First-principles data

Within PBEsol0, zinc-blende SiGe (uniaxially strained by -1.2% along [001]) is found to have a calculated bandgap of 1.48 eV. As measured, Si0.5Ge0.5 (alloy, amorphous) has an optical gap of 1.45 eV (film, hydrogenated a-Si,Ge:H, about 50 at.% Ge, glow discharge, Tauc plot).
Within HSE06, Cs2Mg2SnTe4 [C2/m] is found to have a calculated bandgap of 1.74 eV.
Within HSE06, AlCrGeO₆ [P4₂nm] is found to have a calculated bandgap of 0.71 eV.
Within r²SCAN, Pd₂InGa [P6₃/mmc] is found to have a calculated bandgap of 0.00 eV.
Within HSE03, RaCrS₂ [P4/nmm] (FM state) (remark: doubtful) is found to have a calculated bandgap of 0.81 eV.
Within HSE06, Cs₂Li₂HfPo₄ [C222] is found to have a calculated bandgap of 2.14 eV.
BaCuP [P6̄m2] was studied in HSE06, where its calculated bandgap equals 0.31 eV.
Within HSE12s, FePt3Cd2 [P4/mmm] is found to have a calculated bandgap of 0.00 eV.